DFT results

Formula; Symmetry; Method; Unit cell volume [Å³]; Number of formula units Z
ThSn2; Cmcm; r2SCAN meta-GGA; 343.0; 4